DFT results

MoRu4Ti5 (space group P4/mmm, no. 123)
functional: r2SCAN+rVV10
remark: doubtful: it includes the strain energy of another functional's geometry
formation enthalpy: -0.69 eV atom⁻¹

SrEuPt2Ge6 (space group Amm2)
functional: r2SCAN
net spin moment: 0.69 μ_B/atom